Simulation summary

[r2SCAN+U] Nd2Co(SO4)2(TeO3)2 (space group P-1, triclinic): Curie-Weiss temperature ΘCW (4f moments not included) = -3.2 K